| formula | space group | system | functional | mass that the first step gives off as Mg [%] |
|---|---|---|---|---|
| Y4MgH6 | I4/mmm, No. 139 | species: Mg, start: crystal | r2SCAN | 6.3 |